Simulation summary

Compound, Space group, Case, Theory, Remark, Result
SrCuF6, P-1, -, r2SCAN meta-GGA, -, energy above hull 0.0 meV/atom; cohesive energy 3.80 eV/atom; density 4.54 g/cm³
LiY2FeO6, R-3, -, r²SCAN+U, -, energy above hull 56 meV/atom; density 5.39 g/cm³
BaBiSbO6, P-31c, missing O atom, r²SCAN with HSE06 band edges, further charges may be stable, zero phonon line (electron capture at charge +2) 1.79 eV; relaxation energy (electron capture at charge +2) 1.10 eV; mean phonon energy (electron capture at charge +2) 39 meV; lower bound on the Huang Rhys factor (electron capture at charge +2) 28.2; classical barrier to nonradiative capture (electron capture at charge +2) 0.11 eV; emission peak if radiative (electron capture at charge +2) 0.69 eV
CePdSb2, P4/nmm, "(101)-oriented surface, terminated by Sb over PdSb", r2SCAN meta-GGA, -, surface energy 0.8 J/m²
SrNiRuGe2, I-4m2, -0.8% biaxial strain parallel to (100), PET-OMat-S (machine-learned potential), -, volume 19 Å³ per atom
Ca3BN3, P4/mmm, -, HSE06 hybrid DFT, -, net magnetic moment 0.0 μB per atom
ZnBe3Se4, P-43m, "Be-on-Zn antisite, growth conditions giving the lowest defect formation energy", r²SCAN with HSE06 band edges, "Its formation energy is below zero at every Fermi level, so either the crystal takes up this defect in bulk, or a competing phase that would limit it isn't listed", formation energy with Fermi level at valence band top (charge 0) -0.17 eV
Tb2Ni2In, Cmmm, -, r2SCAN meta-GGA, -, absorption of a small sphere in water (400 to 700 nm) 18 μm²/μm³; absorption of a small sphere in water (700 to 1350 nm) 5.9 μm²/μm³
La2RhCuZn4, Amm2, "(010)-oriented surface, terminated by La2RhCuZn4 over La2RhCuZn4", r2SCAN meta-GGA, -, tensile surface stress averaged over directions 1.1 N/m
L10 FePd, P4/mmm, "neutral Pd vacancy, Pd-rich", r2SCAN meta-GGA, -, formation energy 2.1 eV
Cu(IO3)2·2H2O, P21/c, -, r²SCAN+rVV10, -, elastic constant (C44) 37.6 GPa; elastic constant (C55) 34.3 GPa; elastic constant (C66) 21.8 GPa; elastic constant (C15) 11.9 GPa; elastic constant (C25) -2.0 GPa; elastic constant (C35) 14.3 GPa
BaInF5, C2/c, -, r²SCAN + spin-orbit coupling, -, r2SCAN gap with the coupling 5.99 eV
NaGaSiO4, P63, -, HSE06 hybrid DFT, -, electronic permittivity 2.50; refractive index 1.58; birefringence 0.019; reflectance below the gap 0.051; electronic polarisability 7.19 Å³ per formula unit
aluminum monotelluride, P63/mmc, T = 300 K, r²SCAN+rVV10, -, cubic forces at classical thermal displacements percent of harmonic 17; four phonon percent of heat carrying phonons scattering 15; tunnelling percent of conductivity 0.00
CaHfSi2O7, C2, -, r2SCAN meta-GGA, -, shear modulus 69 GPa; Young's modulus 180 GPa
KCu2(SO4)2(OH)2, C2/m, "(20-1) surface, ending in O over SO and H", r2SCAN meta-GGA, -, outer atoms move out from slab middle (O) -0.29 Å